Formula; Symmetry; Functional; Result
ZrSnS3; Pnma, no. 62; r²SCAN+rVV10; cell volume V (20 atoms) 479.6 Å³
CoMn; Pmmn, no. 59; PET-OMat-S (machine-learned potential); cell volume V (4 atoms) 41.20 Å³
Sr2Y4As3; P-3m1, no. 164; r²SCAN+rVV10; unit cell volume (Z = 1) 291.4 Å³
double perovskite Sr2CrOsO6; R-3, no. 148; r²SCAN+U; "volume of the conventional unit cell (hexagonal axes, 30 atoms) 357.0 Å³; volume per atom 11.90 Å³"
PtCoAl4; I422, no. 97; MACE-MPA-0 (machine-learned potential); "unit cell volume 181.5 Å³; number of atoms in the cell 12"
NaScS2; P-3m1, no. 164; DFT-LDA; "conventional cell volume (Z = 1) 76.61 Å³; volume per atom 19.15 Å³"
ZnCl2; R-3m, no. 166; PBE+D3(BJ); "unit cell volume (hexagonal axes) 190.4 Å³; number of formula units Z 3"
Hf10Ga3PbSnC6; P3m1; DFT (PBEsol); "unit cell volume 337.5 Å³; number of formula units Z 1; volume per atom 16.07 Å³"